Computed values

Task: estimate the r2SCAN+rVV10 result for Pnma YF3(010) on Fmmm Rb2P3(111).
Answer: work of separation 0.303 J/m², shortest distance across 2.75 Å and interface dipole 0.867 eV

Task: estimate the r2SCAN+rVV10 result for ruthenium diantimonide (010) grown on ScNiSb(110).
Answer: work of separation 1.80 J/m², shortest distance across 2.48 Å and interface dipole 0.71 eV